When BaMgO2 (space group Cmcm) is calculated with r²SCAN, the vibrational entropy (50 K) is 8.8 J/(mol K), the vibrational entropy (100 K) is 28.4 J/(mol K), the vibrational entropy (200 K) is 66.0 J/(mol K), the vibrational entropy (298 K) is 96.4 J/(mol K), the vibrational entropy (600 K) is 159.2 J/(mol K) and the vibrational entropy (1000 K) is 208.4 J/(mol K). We ran r²SCAN on Ca2ZnAsN (space group P21/m) and found that its vibrational entropy (50 K) is 11.5 J/(mol K), its vibrational entropy (100 K) is 43.0 J/(mol K), its vibrational entropy (200 K) is 101.5 J/(mol K), its vibrational entropy (298 K) is 144.0 J/(mol K), its vibrational entropy (600 K) is 226.0 J/(mol K) and its vibrational entropy (1000 K) is 288.5 J/(mol K). We ran r²SCAN on KLaSi(CN2)4 (space group P21212) and found that its vibrational entropy (50 K) is 30 J/(mol K), its vibrational entropy (100 K) is 94 J/(mol K), its vibrational entropy (200 K) is 206 J/(mol K), its vibrational entropy (298 K) is 294 J/(mol K), its vibrational entropy (600 K) is 484 J/(mol K) and its vibrational entropy (1000 K) is 650 J/(mol K). When Mn3OF5 (space group C2/m) is calculated with r2SCAN+U, the vibrational entropy (50 K) is 13.5 J/(mol K), the vibrational entropy (100 K) is 54.9 J/(mol K), the vibrational entropy (200 K) is 144.9 J/(mol K), the vibrational entropy (298 K) is 216.0 J/(mol K), the vibrational entropy (600 K) is 360.0 J/(mol K) and the vibrational entropy (1000 K) is 471.6 J/(mol K). When C10H8O6Zn (space group C2/c) is calculated with r2SCAN+rVV10, the vibrational entropy (50 K) is 35 J/(mol K), the vibrational entropy (100 K) is 90 J/(mol K), the vibrational entropy (200 K) is 195 J/(mol K), the vibrational entropy (298 K) is 285 J/(mol K), the vibrational entropy (600 K) is 518 J/(mol K) and the vibrational entropy (1000 K) is 750 J/(mol K). We ran r²SCAN on Li4PbO4 (space group Cmcm) and found that its vibrational entropy (50 K) is 10.8 J/(mol K), its vibrational entropy (100 K) is 34.2 J/(mol K), its vibrational entropy (200 K) is 93.6 J/(mol K), its vibrational entropy (298 K) is 152.1 J/(mol K), its vibrational entropy (600 K) is 284.4 J/(mol K) and its vibrational entropy (1000 K) is 393.3 J/(mol K). When Bi2ZnCoO6 (space group R3) is calculated with r2SCAN+U, the vibrational entropy (50 K) is 21 J/(mol K), the vibrational entropy (100 K) is 65 J/(mol K), the vibrational entropy (200 K) is 154 J/(mol K), the vibrational entropy (298 K) is 228 J/(mol K), the vibrational entropy (600 K) is 384 J/(mol K) and the vibrational entropy (1000 K) is 507 J/(mol K). When ThRhGa (space group P-62m) is calculated with r²SCAN, the vibrational entropy (50 K) is 17.7 J/(mol K), the vibrational entropy (100 K) is 50.7 J/(mol K), the vibrational entropy (200 K) is 96.3 J/(mol K), the vibrational entropy (298 K) is 125.1 J/(mol K), the vibrational entropy (600 K) is 176.4 J/(mol K) and the vibrational entropy (1000 K) is 214.5 J/(mol K). We ran r²SCAN on Cr2(CN2)3 (space group R-3c) and found that its vibrational entropy (50 K) is 6 J/(mol K), its vibrational entropy (100 K) is 25 J/(mol K), its vibrational entropy (200 K) is 87 J/(mol K), its vibrational entropy (298 K) is 145 J/(mol K), its vibrational entropy (600 K) is 283 J/(mol K) and its vibrational entropy (1000 K) is 404 J/(mol K). We ran r²SCAN on BaPr2ZnO5 (space group I4/mcm) and found that its vibrational entropy (50 K) is 19.8 J/(mol K), its vibrational entropy (100 K) is 70.2 J/(mol K), its vibrational entropy (200 K) is 165.6 J/(mol K), its vibrational entropy (298 K) is 237.6 J/(mol K), its vibrational entropy (600 K) is 381.6 J/(mol K) and its vibrational entropy (1000 K) is 493.2 J/(mol K). When DyMoO4F (space group P21/c) is calculated with r²SCAN, the vibrational entropy (50 K) is 12.6 J/(mol K), the vibrational entropy (100 K) is 43.4 J/(mol K), the vibrational entropy (200 K) is 104.3 J/(mol K), the vibrational entropy (298 K) is 153.3 J/(mol K), the vibrational entropy (600 K) is 256.9 J/(mol K) and the vibrational entropy (1000 K) is 341.6 J/(mol K). When ScRuSbO6 (space group P42nm) is calculated with r²SCAN, the vibrational entropy (50 K) is 5.4 J/(mol K), the vibrational entropy (100 K) is 27.0 J/(mol K), the vibrational entropy (200 K) is 88.2 J/(mol K), the vibrational entropy (298 K) is 146.7 J/(mol K), the vibrational entropy (600 K) is 278.1 J/(mol K) and the vibrational entropy (1000 K) is 387.0 J/(mol K). We ran r²SCAN on SrAg2 (space group Imma) and found that its vibrational entropy (50 K) is 27.3 J/(mol K), its vibrational entropy (100 K) is 65.7 J/(mol K), its vibrational entropy (200 K) is 113.7 J/(mol K), its vibrational entropy (298 K) is 142.8 J/(mol K), its vibrational entropy (600 K) is 194.4 J/(mol K) and its vibrational entropy (1000 K) is 232.5 J/(mol K). We ran r²SCAN on LaCuO3 (space group Ama2) and found that its vibrational entropy (50 K) is 7.0 J/(mol K), its vibrational entropy (100 K) is 26.5 J/(mol K), its vibrational entropy (200 K) is 68.5 J/(mol K), its vibrational entropy (298 K) is 104.5 J/(mol K), its vibrational entropy (600 K) is 181.0 J/(mol K) and its vibrational entropy (1000 K) is 242.0 J/(mol K). When NiGe2 (space group Cmce) is calculated with r²SCAN, the vibrational entropy (50 K) is 8.4 J/(mol K), the vibrational entropy (100 K) is 32.4 J/(mol K), the vibrational entropy (200 K) is 73.5 J/(mol K), the vibrational entropy (298 K) is 101.1 J/(mol K), the vibrational entropy (600 K) is 151.8 J/(mol K) and the vibrational entropy (1000 K) is 189.6 J/(mol K). When D03 FeCo3 is calculated with r²SCAN, the vibrational entropy (50 K) is 4.0 J/(mol K), the vibrational entropy (100 K) is 24.4 J/(mol K), the vibrational entropy (200 K) is 71.2 J/(mol K), the vibrational entropy (298 K) is 106.0 J/(mol K), the vibrational entropy (600 K) is 172.4 J/(mol K) and the vibrational entropy (1000 K) is 222.4 J/(mol K). When Li2PtO3 (space group C2/m) is calculated with r²SCAN, the vibrational entropy (50 K) is 4.8 J/(mol K), the vibrational entropy (100 K) is 21.0 J/(mol K), the vibrational entropy (200 K) is 63.6 J/(mol K), the vibrational entropy (298 K) is 104.4 J/(mol K), the vibrational entropy (600 K) is 193.8 J/(mol K) and the vibrational entropy (1000 K) is 267.0 J/(mol K). Experimentally, BN (phase not stated) has a standard entropy of 14.8 J/(mol K) (298 K). When r-BN (space group R3m) is calculated with r2SCAN+rVV10, the vibrational entropy (50 K) is 0.6 J/(mol K), the vibrational entropy (100 K) is 2.6 J/(mol K), the vibrational entropy (200 K) is 8.0 J/(mol K), the vibrational entropy (298 K) is 14.4 J/(mol K), the vibrational entropy (600 K) is 33.4 J/(mol K) and the vibrational entropy (1000 K) is 53.6 J/(mol K). We ran r2SCAN+rVV10 on defect chalcopyrite HgGa2Se4 (space group I-4) and found that its vibrational entropy (50 K) is 47.6 J/(mol K), its vibrational entropy (100 K) is 112.0 J/(mol K), its vibrational entropy (200 K) is 209.3 J/(mol K), its vibrational entropy (298 K) is 273.7 J/(mol K), its vibrational entropy (600 K) is 392.0 J/(mol K) and its vibrational entropy (1000 K) is 480.9 J/(mol K). When shandite-type Co3InSnS2 is calculated with r²SCAN, the vibrational entropy (50 K) is 18.9 J/(mol K), the vibrational entropy (100 K) is 63.0 J/(mol K), the vibrational entropy (200 K) is 143.5 J/(mol K), the vibrational entropy (298 K) is 202.3 J/(mol K), the vibrational entropy (600 K) is 317.8 J/(mol K) and the vibrational entropy (1000 K) is 405.3 J/(mol K). We ran r²SCAN on Ba2NdSbO6 (space group R-3) and found that its vibrational entropy (50 K) is 28 J/(mol K), its vibrational entropy (100 K) is 86 J/(mol K), its vibrational entropy (200 K) is 187 J/(mol K), its vibrational entropy (298 K) is 264 J/(mol K), its vibrational entropy (600 K) is 420 J/(mol K) and its vibrational entropy (1000 K) is 543 J/(mol K). When Mn3PtS8 (space group R-3m) is calculated with r2SCAN+rVV10, the vibrational entropy (50 K) is 23 J/(mol K), the vibrational entropy (100 K) is 79 J/(mol K), the vibrational entropy (200 K) is 203 J/(mol K), the vibrational entropy (298 K) is 302 J/(mol K), the vibrational entropy (600 K) is 497 J/(mol K) and the vibrational entropy (1000 K) is 647 J/(mol K). When RhTeCl (space group C2/m) is calculated with r2SCAN+rVV10, the vibrational entropy (50 K) is 10.8 J/(mol K), the vibrational entropy (100 K) is 33.6 J/(mol K), the vibrational entropy (200 K) is 73.5 J/(mol K), the vibrational entropy (298 K) is 100.8 J/(mol K), the vibrational entropy (600 K) is 151.5 J/(mol K) and the vibrational entropy (1000 K) is 189.3 J/(mol K). In experiments on MoOF4 (P21/c), the standard entropy is 151 J/(mol K) (298 K). We ran r2SCAN+rVV10 on MoOF4 (space group P21/c) and found that its vibrational entropy (50 K) is 21.0 J/(mol K), its vibrational entropy (100 K) is 52.8 J/(mol K), its vibrational entropy (200 K) is 108.6 J/(mol K), its vibrational entropy (298 K) is 151.2 J/(mol K), its vibrational entropy (600 K) is 240.6 J/(mol K) and its vibrational entropy (1000 K) is 313.2 J/(mol K). Experimentally, ZnCl2 (phase not stated) has a standard entropy of 108.3 J/(mol K) (298 K). When ZnCl2 (space group P42/nmc) is calculated with r2SCAN+rVV10, the vibrational entropy (50 K) is 16.5 J/(mol K), the vibrational entropy (100 K) is 41.1 J/(mol K), the vibrational entropy (200 K) is 79.8 J/(mol K), the vibrational entropy (298 K) is 106.5 J/(mol K), the vibrational entropy (600 K) is 156.6 J/(mol K) and the vibrational entropy (1000 K) is 194.4 J/(mol K). When KNaSmNbO5 (space group P4/nmm) is calculated with r²SCAN, the vibrational entropy (50 K) is 18.9 J/(mol K), the vibrational entropy (100 K) is 62.1 J/(mol K), the vibrational entropy (200 K) is 145.8 J/(mol K), the vibrational entropy (298 K) is 212.4 J/(mol K), the vibrational entropy (600 K) is 350.1 J/(mol K) and the vibrational entropy (1000 K) is 460.8 J/(mol K). When Ta2NiRuSn2 (space group I-42d) is calculated with r²SCAN, the vibrational entropy (50 K) is 16.2 J/(mol K), the vibrational entropy (100 K) is 61.2 J/(mol K), the vibrational entropy (200 K) is 141.0 J/(mol K), the vibrational entropy (298 K) is 195.6 J/(mol K), the vibrational entropy (600 K) is 297.0 J/(mol K) and the vibrational entropy (1000 K) is 372.6 J/(mol K). We ran r2SCAN+U on SnVO2 (space group C2/m) and found that its vibrational entropy (50 K) is 8.8 J/(mol K), its vibrational entropy (100 K) is 26.8 J/(mol K), its vibrational entropy (200 K) is 63.2 J/(mol K), its vibrational entropy (298 K) is 93.2 J/(mol K), its vibrational entropy (600 K) is 156.0 J/(mol K) and its vibrational entropy (1000 K) is 205.2 J/(mol K). We ran r²SCAN on Sr2Zn2O2TeS (space group P3m1) and found that its vibrational entropy (50 K) is 30.4 J/(mol K), its vibrational entropy (100 K) is 90.4 J/(mol K), its vibrational entropy (200 K) is 187.2 J/(mol K), its vibrational entropy (298 K) is 256.0 J/(mol K), its vibrational entropy (600 K) is 387.2 J/(mol K) and its vibrational entropy (1000 K) is 488.0 J/(mol K). When CoAuO2 (space group R-3m) is calculated with r2SCAN+U, the vibrational entropy (50 K) is 6.4 J/(mol K), the vibrational entropy (100 K) is 20.4 J/(mol K), the vibrational entropy (200 K) is 49.2 J/(mol K), the vibrational entropy (298 K) is 74.8 J/(mol K), the vibrational entropy (600 K) is 133.6 J/(mol K) and the vibrational entropy (1000 K) is 181.6 J/(mol K). We ran r2SCAN+rVV10 on Tl2CN2 (space group P-1) and found that its vibrational entropy (50 K) is 42.0 J/(mol K), its vibrational entropy (100 K) is 82.0 J/(mol K), its vibrational entropy (200 K) is 137.0 J/(mol K), its vibrational entropy (298 K) is 173.5 J/(mol K), its vibrational entropy (600 K) is 246.0 J/(mol K) and its vibrational entropy (1000 K) is 304.0 J/(mol K). We ran r²SCAN on Na2ZrGe2O7 (space group P-1) and found that its vibrational entropy (50 K) is 17 J/(mol K), its vibrational entropy (100 K) is 66 J/(mol K), its vibrational entropy (200 K) is 169 J/(mol K), its vibrational entropy (298 K) is 252 J/(mol K), its vibrational entropy (600 K) is 431 J/(mol K) and its vibrational entropy (1000 K) is 576 J/(mol K).